Simulation summary

Crystal & Symmetry & Method & Remark & Result \\
\hline
WVC2 & Pmm2 & GGA-PBEsol & - & cell volume V 38.87 Å³; number of atoms in the cell 4 \\
monoclinic Mo$_{2}$SSe$_{3}$ & C2/m & DFT-LDA & - & cell volume V 457.6 Å³; number of formula units Z 4 \\
orthorhombic CoNi$_{2}$ & Immm & r²SCAN & - & cell volume V (6 atoms) 63.36 Å³ \\
tetragonal GeNi$_{5}$Si & P4/mmm & GGA-PBEsol & - & cell volume V 79.79 Å³; number of atoms in the cell 7; volume per atom 11.40 Å³ \\
trigonal COSeTh$_{2}$ & P3m1 & r²SCAN & - & cell volume V 103.8 Å³; number of formula units Z 1 \\
tetragonal CdKNaTe$_{2}$ & I$\bar{4}$m2 & GGA-PBEsol & - & cell volume V (Z = 2) 326.2 Å³; volume per atom 32.62 Å³ \\
MnPd2Al4 & R-3m & r²SCAN & doubtful & cell volume V (hexagonal axes) 322.5 Å³; number of atoms in the cell 21 \\
orthorhombic Ca$_{5}$LiSnZn$_{5}$ & Imm2 & MACE-MPA-0 (machine-learned potential) & - & cell volume V 575.8 Å³; number of atoms in the cell 24 \\
orthorhombic Al$_{3}$As$_{2}$Sb & Immm & GGA-PBEsol & - & cell volume V 236.7 Å³; number of atoms in the cell 12; volume per atom 19.73 Å³ \\
tetragonal Ga$_{8}$NP$_{7}$ & P$\bar{4}$m2 & GFN1-xTB (tight binding) & - & cell volume V 340.1 Å³; number of formula units Z 1 \\
Sc2GeHfO7 & Cm & PET-MAD-S 1.6 (machine-learned potential) & - & cell volume V 296.8 Å³; number of atoms in the cell 22 \\
cubic UN (uranium(III) nitride) & Fm$\bar{3}$m & GGA-PBE & - & cell volume V (Z = 4) 115.4 Å³; volume per atom 14.43 Å³ \\